Calculated properties

DFT-HSE06 gives SrTi(BO3)2 (R-3) an enthalpy of formation of -2.93 eV/atom.
r2SCAN+rVV10 gives a MoO3/HfSSe van der Waals heterostructure (remark: unreliable, as it has next to no gap) an interlayer adhesion energy of 9.98 meV/Å^2 and an interlayer spacing of 3.00 Å.
r2SCAN+rVV10 predicts that Fm-3m Au(111) on Fd-3m Mg2GeO4(111) (remark: this method failed a lab check: work of separation) has a work of interfacial separation of 1.40 J/m^2.
DFT-r2SCAN predicts that hexagonal Sn2Al3NiY3 (P-62m, hexagonal) has an Y 4d projected DOS at the Fermi level (states/eV per Y atom) of 0.68, a Ni 3d projected DOS at the Fermi level (states/eV per Ni atom) of 0.92, an Al 3p projected DOS at the Fermi level (states/eV per Al atom) of 0.27, a Sn 5s projected DOS at the Fermi level (states/eV per Sn atom) of 0.032 and a Sn 5p projected DOS at the Fermi level (states/eV per Sn atom) of 0.26.
DFT-PBEsol gives monoclinic AlMg4Ir4B (C2/m, monoclinic) a lowest optical phonon frequency at Γ (imaginary shown as negative) of 80.93 cm⁻¹.
AMSET without the carriers' screening of phonons (r2SCAN's bands fitted to HSE06's, with spin-orbit coupling) predicts that orthorhombic Be2CdSe3 (Cmc21, orthorhombic) (temperature: 600, bands: hse06, carriers: holes, doping: 19) has an AMSET thermopower at 600 K for 10¹⁹ cm⁻³ hole doping of 385 μV K⁻¹, an AMSET-calculated p-type power factor maximized over carrier concentration at 600 K of 8.7 μW/(cm K²), a maximum p-type power factor along the best axis at 600 K from AMSET of 9.6 μW/(cm K²), a ratio of the maximum p-type power factor along the best axis to the worst-axis power factor at the same carrier concentration (AMSET, 600 K) of 1.3 and a peak p-type ZT at 600 K with an assumed lattice thermal conductivity of 0.37.
DFT-r2SCAN predicts that YScZr2N4 (Imma) has an intraband plasma frequency of 5.61 eV, an rms Fermi velocity ⟨v_F²⟩^(1/2) of 8.08 ×10⁵ m/s, a bulk resistivity × electron mean free path of 13.2 ×10⁻¹⁶ Ω m², a minimum plasma frequency of 5.43 eV, a maximum Drude plasma frequency of 5.78 eV and a resistivity–mean free path product along the best axis of 12.6 ×10⁻¹⁶ Ω m².
DFT (LDA) gives tetragonal WLiRbO4 (I-4, tetragonal) (remark: doubtful) a hole effective mass (harmonic mean over directions) of 4.286 m₀.
r2SCAN+SOC gives cubic Pt3Mo (Pm-3m, cubic) a net spin moment of 0.52 μB/atom.
DFT-r2SCAN predicts that hexagonal RuTi6Si2 (P-62m, hexagonal) has a Ti 3d projected DOS at the Fermi level (states/eV per Ti atom) of 1.07, a Ru 4d projected DOS at the Fermi level (states/eV per Ru atom) of 0.39 and a Si 3p projected DOS at the Fermi level (states/eV per Si atom) of 0.17.
DFT-r2SCAN predicts that antifluorite beryllium carbide has a B/G ratio of 0.85, a longitudinal speed of sound of 14.6 km s⁻¹, a transverse acoustic velocity of 9.91 km s⁻¹, an average sound velocity of 10.8 km s⁻¹, a θ_Debye of 1705 K and a minimum lattice thermal conductivity of 5.4 W/(m·K).
DFT-r2SCAN gives hexagonal Ga3IrNi2Ti3 (P-62m, hexagonal) a Ti-projected spin moment magnitude from a calculation with spin-orbit coupling of 0.28 μ_B, a Ni-projected spin moment magnitude from a calculation with spin-orbit coupling of 0.23 μ_B and a net spin magnetic moment including spin–orbit interaction of 1.55 μB per formula unit.
DFT-r2SCAN gives orthorhombic CoHoGe (Pnma, orthorhombic) an intraband plasma frequency of 2.10 eV, an rms Fermi velocity ⟨v_F²⟩^(1/2) of 1.80 ×10⁵ m/s, a bulk resistivity × electron mean free path of 22.3 ×10⁻¹⁶ Ω m², a minimum plasma frequency of 1.72 eV, a maximum Drude plasma frequency of 2.51 eV and a resistivity–mean free path product along the best axis of 16.3 ×10⁻¹⁶ Ω m².
DFT-HSE06 predicts that Te_As in zinc-blende aluminum arsenide (F-43m, cubic) has a magnetic moment (q = +1) of 0 μ_B.
DFT-r2SCAN gives the (101) surface of GdRu2P2 (I4/mmm) (ending in P over Ru) a work function of 4.83 eV.
DFT-r2SCAN gives tetragonal SnAg15Mg4 (P4/mmm, tetragonal) an enthalpy of formation of -0.09 eV/atom.
DFT-r2SCAN gives Zn2PdO4 (P4122) (at 300 K) a phononic part of the thermal conductivity for heat flow along the crystallographic a axis of 18 W/(m·K), a b-direction phonon thermal conductivity k_ph of 18 W/(m·K) and a lattice thermal conductivity along [001] of 20 W/(m·K).
r2SCAN+rVV10 predicts that rhombohedral plutonium trichloride (PuCl3) (R-3, rhombohedral) has a number of 6d electrons per plutonium atom in filled states of 1.7, a number of 5f electrons per plutonium atom in filled states of 5.3, an occupied Pu 5f band center relative to the valence band maximum of -0.57 eV, a number of 3p electrons per chlorine atom in filled states of 5.3 and an occupied Cl 3p band center relative to the valence band maximum of -3.48 eV.
DFT-r2SCAN gives LaCuSe2 (P21/c) a d_NN(Cu–Se) of 2.46 Å and a d_NN(La–Se) of 2.98 Å.
r2SCAN+rVV10 gives tetragonal ordered Rb0.5K0.5EuBi (P4mm, tetragonal) an electron eff. mass (ab plane) of 0.73 m₀ and a m_e* along c of 0.80 m₀.
r2SCAN+rVV10 gives trigonal Ba2OBrF (P3m1, trigonal) a VB1–VB2 splitting of 0.04 eV.
r2SCAN+SOC gives n-type carriers in cubic Mg4B6O12S (I-43m, cubic) a S (300 K, doping 1e+18 cm⁻³) of -406 μV K⁻¹, a S (300 K, doping 1e+19 cm⁻³) of -215 μV K⁻¹ and a S (300 K, doping 1e+20 cm⁻³) of -70 μV K⁻¹.
r2SCAN+rVV10 with HSE06 band edges predicts that N_Se in orthorhombic silicon diselenide (remark: further charges may be stable) has a ZPL of the conduction-band-to-defect transition (initial charge state 0) of 1.58 eV, a lattice relaxation energy for electron capture by the 0 charge state of 0.76 eV, an average vibrational quantum for electron capture by a centre of charge 0 of 48 meV, a classical barrier height E_b for radiationless electron capture at defect charge 0 of 0.22 eV, a peak emission energy E_em for electron capture at charge 0 (if radiative) of 0.82 eV and a FWHM at 300 K of the luminescence from electron capture by a centre of charge 0 of 0.53 eV.
DFT-r2SCAN predicts that SrCu6Al6 (Immm) has an enthalpy of formation of -0.27 eV/atom.